We ran HSE06+SOC on holes in Ca2TiO4 (Pnma) and found that its maximum power factor per unit relaxation time (PF/τ) at 300 K is 9.1 ×10¹⁰ W/(m K² s), its maximum power factor per unit relaxation time (PF/τ) at 600 K is 13 ×10¹⁰ W/(m K² s) and its maximum power factor per unit relaxation time (PF/τ) at 900 K is 15 ×10¹⁰ W/(m K² s).